Simulation summary

Calculations on Ag2MgSiTe4 in I-4 (temperature: 300) with DFT-PBEsol yield a κ$_{L}$ in the highest-conductivity direction (BTE, PBEsol, 300 K) of 1.05 W/(m K), an average κ$_{L}$ at room temperature without isotope scattering (PBEsol, phonon BTE) of 1.04 W/(m K), a PBEsol-BTE ratio of four-phonon to total scattering for heat-transporting modes at room temperature of 24.8 %, a MFP above which phonons contribute half of κ$_{L}$ at room temperature from the Boltzmann transport equation with PBEsol of 42.7 nm, an a-axis lattice thermal conductivity at room temperature (BTE, PBEsol) of 1.05 W/(m K) and a lattice thermal conductivity along the b axis at room temperature from the Boltzmann transport equation with PBEsol of 1.05 W/(m K).
Calculations on monoclinic NiAsO$_{3}$ in P2$_{1}$/c (temperature: 300) with DFT-PBEsol (remark: without scattering by spins) yield a κ$_{L}$ in the highest-conductivity direction (BTE, PBEsol, 300 K) of 2.00 W/(m K), an average κ$_{L}$ at room temperature without isotope scattering (PBEsol, phonon BTE) of 1.72 W/(m K), an a-axis lattice thermal conductivity at room temperature (BTE, PBEsol) of 1.76 W/(m K), a lattice thermal conductivity along the b axis at room temperature from the Boltzmann transport equation with PBEsol of 1.45 W/(m K) and a κ$_{L}$ along the c axis at room temperature from the phonon BTE with PBEsol of 2.00 W/(m K).
Calculations on rhombohedral CaGa$_{10}$O$_{16}$ in R3m (temperature: 300, grain: 20) with DFT-PBEsol yield a κ$_{L}$ in the highest-conductivity direction (BTE, PBEsol, 300 K) of 5.70 W/(m K), an average κ$_{L}$ at room temperature without isotope scattering (PBEsol, phonon BTE) of 4.65 W/(m K), a PBEsol-BTE ratio of four-phonon to total scattering for heat-transporting modes at room temperature of 6.8 %, a MFP above which phonons contribute half of κ$_{L}$ at room temperature from the Boltzmann transport equation with PBEsol of 38.9 nm, an a-axis lattice thermal conductivity at room temperature (BTE, PBEsol) of 4.11 W/(m K) and a lattice thermal conductivity along the b axis at room temperature from the Boltzmann transport equation with PBEsol of 4.11 W/(m K).